First-principles data

FeOsCl8 (space group Immm) by HSE06 hybrid DFT → cell volume V (Z = 2) 602.8 Å³
NiAs-type NiPo by r2SCAN meta-GGA → cell volume V 80.75 Å³, number of formula units Z 2
CuAgCl2 (space group P-4m2) by DFT (PBEsol) → cell volume V 86.30 Å³, number of atoms in the cell 4, volume per atom 21.57 Å³
Li3ScO3 (space group R-3) by r2SCAN+rVV10 → cell volume V (hexagonal axes) 398.6 Å³, number of formula units Z 6
LiZnC12 (space group P6/mmm) by DFT (PBE) → cell volume V (14 atoms) 188.4 Å³
PrIn2Sn (space group P4/mmm) by r2SCAN meta-GGA → cell volume V 106.4 Å³, number of formula units Z 1
V2O5 (space group C2/m) by r2SCAN+U+rVV10 → cell volume V (28 atoms) 349.2 Å³
Tm2SnTe (space group I4_1/amd) by HSE06 hybrid DFT → cell volume V 457.4 Å³, number of formula units Z 4
SiC2 (space group P-3m1) by DFT (PBEsol) → cell volume V 54.60 Å³, number of atoms in the cell 6
YZnPSe (space group R-3m) by r2SCAN+D3(BJ) → cell volume V (hexagonal axes) 549.6 Å³, number of formula units Z 6
U2Co2Al (space group Immm) by r2SCAN meta-GGA → cell volume V (10 atoms) 169.2 Å³
In2Al2P3Sb (space group Cm) by r2SCAN meta-GGA → cell volume V (16 atoms) 400.4 Å³
CoPd3As2 (space group Ibam) by r2SCAN meta-GGA → cell volume V 361.2 Å³, number of atoms in the cell 24, volume per atom 15.05 Å³
Sr2LaFe2O7 (space group I4/mmm) by r2SCAN+U → cell volume V (Z = 2) 305.5 Å³
CoSi2Al6 (space group P-62m) by DFT-LDA → cell volume V 133.7 Å³, number of formula units Z 1, volume per atom 14.86 Å³
FeAlSi2 (space group Cmcm) by r2SCAN meta-GGA → cell volume V (16 atoms) 205.0 Å³, volume per atom 12.81 Å³